Q: What does DFT (r2SCAN) give for Ca2Si9B36C in Cm, no. 8 (calculated at 300 K)?
A: The median free path (heat carriers) is 280 nm, the median speed (heat carriers) is 6.3 km/s and the median lifetime (heat carriers) is 39 ps.

Task: estimate the DFT (r2SCAN) result for GdY7O12 in I2_12_12_1, no. 24 (calculated at 600 K).
Answer: median free path (heat carriers) 61 nm, median speed (heat carriers) 3.3 km/s and median lifetime (heat carriers) 15 ps

Q: What does DFT (r2SCAN) give for V4Co5Sb5 in I-4, no. 82 (calculated at 600 K)?
A: The median free path (heat carriers) is 55 nm, the median speed (heat carriers) is 2.9 km/s and the median lifetime (heat carriers) is 16 ps.

Q: What does r²SCAN+rVV10 give for SrYAgTe2S in Cmcm (at 600 K)?
A: The median free path (heat carriers) is 12 nm, the median speed (heat carriers) is 2.0 km/s and the median lifetime (heat carriers) is 5.8 ps.

Task: estimate the DFT (r2SCAN) result for Ni5Al3 in Cmmm (at 600 K).
Answer: median free path (heat carriers) 13 nm, median speed (heat carriers) 3.6 km/s and median lifetime (heat carriers) 3.4 ps

Task: estimate the DFT (r2SCAN) result for Ba3Al2N4 in C2/c, no. 15 (calculated at 600 K).
Answer: median free path (heat carriers) 1.5 nm, median speed (heat carriers) 2.0 km/s and median lifetime (heat carriers) 1.4 ps

Q: What does r²SCAN+rVV10 give for Cu2CrS4 in P-42m, no. 111 (calculated at 300 K)?
A: The median free path (heat carriers) is 46 nm, the median speed (heat carriers) is 2.9 km/s and the median lifetime (heat carriers) is 16 ps.

Q: What does r²SCAN+rVV10 give for Sc2CF2 in R-3m, no. 166 (calculated at 300 K)?
A: The median free path (heat carriers) is 39 nm, the median speed (heat carriers) is 4.5 km/s and the median lifetime (heat carriers) is 7.6 ps.

Task: estimate the r²SCAN+rVV10 result for RhSeF in P3m1, no. 156 (calculated at 600 K).
Answer: median free path (heat carriers) 18 nm, median speed (heat carriers) 2.8 km/s and median lifetime (heat carriers) 5.5 ps

Q: What does r²SCAN+U give for Ni3VO4(AsO4) in C2/m, no. 12 (calculated at 600 K)?
A: The median free path (heat carriers) is 34 nm, the median speed (heat carriers) is 3.6 km/s and the median lifetime (heat carriers) is 9.5 ps.

Q: What does DFT (r2SCAN) give for Ba2CuWO6 in I4/mmm (at 300 K)?
A: The median free path (heat carriers) is 17 nm, the median speed (heat carriers) is 2.6 km/s and the median lifetime (heat carriers) is 6.7 ps.

Task: estimate the r²SCAN+rVV10 result for GaAlSb2 in R3m, no. 160 (calculated at 600 K).
Answer: median free path (heat carriers) 340 nm, median speed (heat carriers) 2.4 km/s and median lifetime (heat carriers) 150 ps

Task: estimate the DFT (r2SCAN) result for Al2WO6 in P-31m (at 300 K).
Answer: median free path (heat carriers) 66 nm, median speed (heat carriers) 4.4 km/s and median lifetime (heat carriers) 13 ps

Task: estimate the DFT (r2SCAN) result for SrHf(BO3)2 in R-3, no. 148 (calculated at 600 K).
Answer: median free path (heat carriers) 10 nm, median speed (heat carriers) 2.7 km/s and median lifetime (heat carriers) 3.1 ps

Task: estimate the DFT (r2SCAN) result for YCuS2 in P3m1, no. 156 (calculated at 300 K).
Answer: median free path (heat carriers) 45 nm, median speed (heat carriers) 2.6 km/s and median lifetime (heat carriers) 15 ps

Q: What does r²SCAN+rVV10 give for Mg2CdTe3 in Cc, no. 9 (calculated at 300 K)?
A: The median free path (heat carriers) is 160 nm, the median speed (heat carriers) is 1.8 km/s and the median lifetime (heat carriers) is 90 ps.

Task: estimate the r²SCAN+rVV10 result for chalcopyrite AgInSe2 (calculated at 300 K).
Answer: median free path (heat carriers) 3.6 nm, median speed (heat carriers) 1.3 km/s and median lifetime (heat carriers) 2.9 ps

Q: What does DFT (r2SCAN) give for FeRuTe4 in P2/m (at 300 K)?
A: The median free path (heat carriers) is 80 nm, the median speed (heat carriers) is 2.5 km/s and the median lifetime (heat carriers) is 32 ps.

Task: estimate the r²SCAN+U result for K3Ni2F7 in I4/mmm, no. 139 (calculated at 300 K).
Answer: median free path (heat carriers) 11 nm, median speed (heat carriers) 2.7 km/s and median lifetime (heat carriers) 3.3 ps

Task: estimate the r²SCAN+rVV10 result for Mg3ZnSe4 in P-43m (at 300 K).
Answer: median free path (heat carriers) 130 nm, median speed (heat carriers) 2.4 km/s and median lifetime (heat carriers) 47 ps

Task: estimate the DFT (r2SCAN) result for weberite-type Sm3TaO7 in C222_1, no. 20 (calculated at 300 K).
Answer: median free path (heat carriers) 41 nm, median speed (heat carriers) 2.8 km/s and median lifetime (heat carriers) 15 ps

Q: What does DFT (r2SCAN) give for Ca3Cu2O5 in Immm (at 600 K)?
A: The median free path (heat carriers) is 4.9 nm, the median speed (heat carriers) is 3.8 km/s and the median lifetime (heat carriers) is 1.5 ps.

Task: estimate the r²SCAN+rVV10 result for AsP in R-3m, no. 166 (calculated at 600 K).
Answer: median free path (heat carriers) 24 nm, median speed (heat carriers) 2.6 km/s and median lifetime (heat carriers) 7.6 ps

Task: estimate the DFT (r2SCAN) result for Dy2Sn2O7 in Fd-3m (at 300 K).
Answer: median free path (heat carriers) 76 nm, median speed (heat carriers) 3.3 km/s and median lifetime (heat carriers) 14 ps